Simulation summary

Cs$_2$SnBrI$_3$ [Immm, #71] by PBEsol => unit cell volume 664.3 Å³, number of formula units Z 2
ordered Ta$_{0.5}$Nb$_{0.5}$Se$_4$ [P422, #89] by PET-OMat-S (machine-learned potential) => unit cell volume 228.6 Å³, number of atoms in the cell 10, volume per atom 22.86 Å³